DFT results

We ran r2SCAN + spin-orbit coupling on conduction electrons in tetragonal RhSi3Tb (I4mm) (remark: The undoped crystal's own electrons and holes change the coefficient by 10 μV/K or more up to 10²¹ per cm³ at 300 K, up to 10²¹ at 600 K and up to 10²¹ at 900 K, and the second set's often at heavier doping and lower temperature too. Those values, of which some even have their sign reversed, hang on the overlap, and on giving electrons and holes the same relaxation time. In the DFT code and without spin-orbit coupling, HSE06 gives these bands no gap) and found that its thermopower at 300 K for a doping level of 1e+18 cm⁻³ is 3 uV/K, its thermopower at 300 K for a doping level of 1e+19 cm⁻³ is 3 uV/K, its thermopower at 300 K for a doping level of 1e+20 cm⁻³ is 3 uV/K and its thermopower at 300 K for a doping level of 1e+21 cm⁻³ is 4 uV/K.
When the scandium–gallium complex (Sc_Hf–Ga_Hf) in ordered Hf0.5Zr0.5O2 (Pc) (an ordered alloy) is calculated with r2SCAN (remark: Ga_Hf–Sc_Hf(-4) can rearrange into a lower defect; some electrons of Ga_Hf–Sc_Hf(-4) may be the host's own; the host may rearrange around Ga_Hf–Sc_Hf(-4)), the (2-/4-) level relative to the valence band maximum is 4.60 eV.
We ran r2SCAN on orthorhombic Ru3W (Imm2) (remark: metallic, and in good metals electrons carry most of the heat) and found that its K/G is 1.89, its longitudinal elastic wave velocity (vl) is 6.28 km/s, its transverse wave speed cT is 3.49 km/s, its average sound velocity is 3.89 km/s, its Debye temperature (ΘD) is 480 K and its minimum lattice thermal conductivity κ_min is 1.3 W/(m·K).
When hexagonal AsC2GaNb4 (P-6m2) (at 3 GPa) is calculated with r2SCAN, the DOS within ~0.2 eV of EF is 0.325 states/eV per atom.